Computed values

According to r2SCAN meta-GGA, HfPt2Cu (space group #123) has an energy above the ground-state hull of 37 meV atom⁻¹, an atomisation energy per atom of 6.29 eV/atom, a total density of states (TDOS) at E_F of 0.23 per eV per atom, a γ_bare of 2.20 mJ/(mol K²), a density of 16.64 g/cc and an energy of formation including the spin-orbit interaction of -0.868 eV/atom.

At the r2SCAN meta-GGA level, MgHfZn4 (space group P6/mmm) shows an energy above the ground-state hull of 0.0 meV atom⁻¹, an atomisation energy per atom of 2.57 eV/atom, a total density of states (TDOS) at E_F of 0.27 per eV per atom, a γ_bare of 3.78 mJ/(mol K²), a density of 7.77 g/cc and an energy of formation including the spin-orbit interaction of -0.237 eV/atom.

At the r2SCAN meta-GGA level, ScHf5Ru4 (space group #123) shows an energy above the ground-state hull of 54 meV atom⁻¹, an atomisation energy per atom of 6.74 eV/atom, a total density of states (TDOS) at E_F of 0.31 per eV per atom, a γ_bare of 7.3 mJ/(mol K²), a density of 12.3 g/cc and an energy of formation including the spin-orbit interaction of -0.647 eV/atom.

According to r2SCAN meta-GGA, Cu3CoS4 (space group I-42m) has an energy above the ground-state hull of 37 meV atom⁻¹, an atomisation energy per atom of 3.87 eV/atom, a total density of states (TDOS) at E_F of 0.75 per eV per atom, a γ_bare of 14.24 mJ/(mol K²) and a density of 4.58 g/cc.